Simulation summary

| crystal | symmetry | theory | result |
|---|---|---|---|
| NbGdBa₂O₆ | I4/m, tetragonal | r2SCAN | mean atoms-in-molecules (AIM) charge on Ba 1.58 e; mean atoms-in-molecules (AIM) charge on Gd 2.12 e; mean atoms-in-molecules (AIM) charge on Nb 2.86 e; mean atoms-in-molecules (AIM) charge on O -1.36 e |
| Ag₂Se | Cmcm, orthorhombic | r²SCAN + spin-orbit coupling | valence-band spin splitting 0.00 meV; k-linear spin-splitting coefficient of the valence band 0.00 eV Å; spin-orbit-induced spin splitting in the conduction band 0.00 meV; spin-splitting parameter α of the conduction band 0.00 eV Å |